Computed values

[r2SCAN+rVV10] LiTl2YbCl6 (P2_1/c): nearest neighbours (Li–Cl) = 2.54 Å, nearest neighbours (Yb–Cl) = 2.58 Å, nearest neighbours (Tl–Cl) = 3.21 Å
[r²SCAN] Sr2PdPt3Ga4 (P-4m2): nearest neighbours (Pt–Ga) = 2.52 Å, nearest neighbours (Pd–Ga) = 2.53 Å, nearest neighbours (Sr–Pd) = 3.34 Å
[r²SCAN] NaRh2(P2O7)2 (P-1): nearest neighbours (P–O) = 1.51 Å, nearest neighbours (Rh–O) = 1.97 Å, nearest neighbours (Na–O) = 2.31 Å
[r2SCAN+U+rVV10] NiMn3O8 (R-3m): nearest neighbours (Ni–O) = 1.88 Å, nearest neighbours (Mn–O) = 1.89 Å
[r²SCAN] IrSiTe (P2_1/c): nearest neighbours (Ir–Si) = 2.36 Å, nearest neighbours (Si–Te) = 2.66 Å
[r²SCAN] Hf3Pd2Pt (P2_1/m): nearest neighbours (Hf–Pd) = 2.74 Å, nearest neighbours (Hf–Pt) = 2.75 Å
[r2SCAN+rVV10] YPoBr (Pmmn): nearest neighbours (Y–Br) = 2.82 Å, nearest neighbours (Y–Po) = 3.12 Å
[r2SCAN+rVV10] Co2SeS (P2): nearest neighbours (Co–S) = 2.21 Å, nearest neighbours (Co–Se) = 2.34 Å
[r2SCAN+rVV10] C8H8CdN6S2 (P2_1/c): nearest neighbours (N–H) = 1.02 Å, nearest neighbours (C–H) = 1.08 Å, nearest neighbours (C–N) = 1.17 Å, nearest neighbours (C–S) = 1.63 Å, nearest neighbours (Cd–N) = 2.28 Å
[r²SCAN] Ag2Au9Ga (P4/mmm): nearest neighbours (Au–Au) = 2.87 Å, nearest neighbours (Au–Ga) = 2.87 Å, nearest neighbours (Ag–Au) = 2.90 Å
[r2SCAN+rVV10] La2GeI2 (P-3m1): nearest neighbours (La–Ge) = 3.08 Å, nearest neighbours (La–I) = 3.30 Å
[r2SCAN+rVV10] La6Ir2Te3Se (C2/m): nearest neighbours (La–Ir) = 2.79 Å, nearest neighbours (La–Se) = 3.10 Å, nearest neighbours (La–Te) = 3.23 Å
[r²SCAN] RbSb(AsO4)2 (P-3): nearest neighbours (As–O) = 1.63 Å, nearest neighbours (Sb–O) = 1.97 Å, nearest neighbours (Rb–O) = 3.07 Å
[r2SCAN+U] ZnFeIrO6 (P-31c): nearest neighbours (Ir–O) = 1.92 Å, nearest neighbours (Fe–O) = 1.94 Å, nearest neighbours (Zn–O) = 2.11 Å
[r²SCAN] Ni5InSe (P4/mmm): nearest neighbours (Ni–Se) = 2.35 Å, nearest neighbours (Ni–In) = 2.62 Å, nearest neighbours (Ni–Ni) = 2.62 Å
[r²SCAN] Y2Cu3Ga6 (P-62m): nearest neighbours (Cu–Ga) = 2.37 Å, nearest neighbours (Y–Cu) = 3.11 Å
[r2SCAN+U] Ca3Mn(SO4)2(OH)6·3H2O (P63/mmc): nearest neighbours (H–O) = 0.98 Å, nearest neighbours (S–O) = 1.48 Å, nearest neighbours (Mn–O) = 1.91 Å, nearest neighbours (Ca–O) = 2.34 Å
[r²SCAN] RhPd2Pt (P63/mmc): nearest neighbours (Rh–Pd) = 2.72 Å, nearest neighbours (Pt–Pt) = 2.74 Å
[r2SCAN+U] Tl4CdPu3O12 (Im-3m): nearest neighbours (Pu–O) = 1.93 Å, nearest neighbours (Cd–O) = 2.36 Å, nearest neighbours (Tl–O) = 3.03 Å
[r2SCAN+rVV10] PtTi2Se6 (C2/m): nearest neighbours (Pt–Se) = 2.51 Å, nearest neighbours (Ti–Se) = 2.54 Å
[r²SCAN] Ti8CoCu3 (P4/mmm): nearest neighbours (Ti–Co) = 2.58 Å, nearest neighbours (Ti–Cu) = 2.69 Å
[r²SCAN] Ce2PrPm3N6 (C2/m): nearest neighbours (Ce–N) = 2.51 Å, nearest neighbours (Pm–N) = 2.51 Å, nearest neighbours (Pr–N) = 2.59 Å
[r2SCAN+U] KCu4(PO4)3 (P-1): nearest neighbours (P–O) = 1.50 Å, nearest neighbours (Cu–O) = 1.89 Å, nearest neighbours (K–O) = 2.69 Å
[r²SCAN] Y5CN4 (R-3m): nearest neighbours (Y–N) = 2.45 Å, nearest neighbours (Y–C) = 2.54 Å
[r2SCAN+rVV10] RbBiTe2 (R-3m): nearest neighbours (Bi–Te) = 3.16 Å, nearest neighbours (Rb–Te) = 3.63 Å
[r2SCAN+rVV10] Na2NdBiTe4 (P2/m): nearest neighbours (Bi–Te) = 3.14 Å, nearest neighbours (Nd–Te) = 3.17 Å, nearest neighbours (Na–Te) = 3.21 Å
[r2SCAN+U] Mn3(AsO4)2 (P2_1/c): nearest neighbours (As–O) = 1.69 Å, nearest neighbours (Mn–O) = 2.11 Å
[r2SCAN+rVV10] MnP2S8 (P-1): nearest neighbours (P–S) = 2.02 Å, nearest neighbours (Mn–S) = 2.33 Å
[r2SCAN+rVV10] GdTe3 (Cmcm): nearest neighbours (Te–Te) = 3.06 Å, nearest neighbours (Gd–Te) = 3.20 Å
[r2SCAN+rVV10] HgAuF5 (P-1): nearest neighbours (Au–F) = 1.93 Å, nearest neighbours (Hg–F) = 2.13 Å
[r²SCAN] Sr3CuTa2O9 (C2/m): nearest neighbours (Cu–O) = 1.91 Å, nearest neighbours (Ta–O) = 1.91 Å, nearest neighbours (Sr–O) = 2.66 Å
[r²SCAN] LaRhPt2 (R-3m): nearest neighbours (Rh–Pt) = 2.67 Å, nearest neighbours (La–Pt) = 3.12 Å, nearest neighbours (La–Rh) = 3.12 Å